When tetragonal HgCuAgGeS4 (I-4) is calculated with r2SCAN meta-GGA (remark: no self-trapped carrier was found), the hole self-trapping energy is 0.00 eV.